Computed values

crystal & space group & method & remark & result \\
\hline
ZrWMo₄N₆ & P3m1 & DFT (r2SCAN) & - & conventional cell volume (12 atoms) 124.4 Å³ \\
Rh3PtNi2Al6 & P4mm & DFT (PBEsol) & - & unit cell volume 155.8 Å³; number of atoms in the cell 12; volume per atom 12.98 Å³ \\
Zr₃Ti₃Sn₂ & Pm & DFT (r2SCAN) & - & cell volume V 162.5 Å³; number of atoms in the cell 8 \\
Mg₂Mo₃O₈ & P6₃mc & r2SCAN+U & - & unit-cell volume (26 atoms) 285.2 Å³ \\
Rb₂Tl₂ZnF₆ & C2/m & DFT (r2SCAN) & - & unit-cell volume 460.2 Å³; number of atoms in the cell 22 \\
InAlO₃ & Cmc2₁ & r2SCAN+D3(BJ) & - & unit cell volume (Z = 4) 241.6 Å³ \\
zinc blende AlSb & - & PET-OMAD-S (machine-learned potential) & - & cell volume V 233.2 Å³; number of atoms in the cell 8 \\
Hf2Ta4C3P3 & C2/c & DFT (r2SCAN) & - & conventional cell volume (Z = 4) 668.2 Å³; volume per atom 13.92 Å³ \\
RaCeBr4 & C2/c & r2SCAN+U & - & volume of the unit cell (Z = 4) 860.6 Å³ \\
W15IrB16 & C2 & DFT (r2SCAN) & - & unit cell volume 662.4 Å³; number of atoms in the cell 64 \\
MnGeO₃ & Pmma & r2SCAN+U & - & volume of the unit cell (10 atoms) 102.9 Å³; volume per atom 10.29 Å³ \\
CdRuGa & Cmcm & DFT (PBEsol) & - & unit cell volume 198.3 Å³; number of formula units Z 4; volume per atom 16.52 Å³ \\
Al₃BO₆ & Pmn2₁ & DFT (r2SCAN) & - & unit cell volume (Z = 2) 167.2 Å³; volume per atom 8.360 Å³ \\
Ti₂TaCo₃ & Imma & DFT (PBEsol) & - & cell volume V (Z = 4) 308.9 Å³ \\
Mg4VO5 & R-3m & r2SCAN+U & - & cell volume V (hexagonal axes, Z = 6) 566.4 Å³ \\
PdIn₆Bi₂ & P-62m & r2SCAN+rVV10 & - & volume of the unit cell (Z = 1) 234.7 Å³ \\
Tl2S & R3 & BLYP & - & cell volume V (hexagonal axes, 81 atoms) 5786 Å³; volume per atom 71.43 Å³ \\
CsKSb₂O₄ & C2 & DFT (LDA) & doubtful: it relaxed to a cell whose proportions differ from the given one's by over 8% & volume of the unit cell 330.5 Å³; number of formula units Z 2 \\
CuAl2Si & P63/mmc & SevenNet-l3i5 (machine-learned potential) & doubtful: it relaxed to a cell whose proportions differ from the given one's by over 8% & volume of the conventional unit cell (8 atoms) 126.8 Å³; volume per atom 15.85 Å³ \\
BaAl₂S₄ & I422 & hybrid DFT (HSE06) & - & unit cell volume (14 atoms) 360.9 Å³; volume per atom 25.78 Å³ \\
bcc Mo & - & DFT (PBEsol) & - & cell volume V (2 atoms) 30.69 Å³ \\
ZrCl2 & P63/mmc & HSE06+D3 & - & unit cell volume 122.3 Å³; number of formula units Z 2 \\
Ga₅BiP₄ & P1 & r2SCAN+rVV10 & - & unit cell volume 1710 Å³; number of formula units Z 8; volume per atom 21.38 Å³ \\
PdAuPb₂ & P-3m1 & DFT (r2SCAN) & - & cell volume V 95.28 Å³; number of formula units Z 1; volume per atom 23.82 Å³ \\